## AuPd$_{4}$Ba$_{2}$Ge$_{3}$ [P$\bar{4}$m2]
r2SCAN results
electron occupation of the 5p subshell per barium atom: 6.0
barium 5p band centre (filled states only, Fermi level at zero): -13.29 eV
electron occupation of the 4d subshell per palladium atom: 9.4
palladium 4d band centre (filled states only, Fermi level at zero): -3.14 eV
electron occupation of the 5d subshell per gold atom: 9.8
gold 5d band centre (filled states only, Fermi level at zero): -4.30 eV

## AgRb$_{3}$Cs$_{4}$F$_{8}$ [C2/m]
r2SCAN results
electron occupation of the 2p subshell per fluorine atom: 5.8
band center ε_2p − E$_{VBM}$ of occupied F states: -1.98 eV

## NbTa$_{4}$Ti$_{2}$ [P$\bar{1}$]
r2SCAN results
electron occupation of the 3d subshell per titanium atom: 2.8
titanium 3d band centre (filled states only, Fermi level at zero): -1.26 eV
electron occupation of the 5d subshell per tantalum atom: 4.1
tantalum 5d band centre (filled states only, Fermi level at zero): -1.71 eV
electron occupation of the 4d subshell per niobium atom: 4.4
niobium 4d band centre (filled states only, Fermi level at zero): -1.66 eV

## InBa$_{2}$O$_{4}$ [I4/mmm]
r2SCAN results
electron occupation of the 2p subshell per oxygen atom: 5.1
oxygen 2p band centre (filled states only, Fermi level at zero): -1.29 eV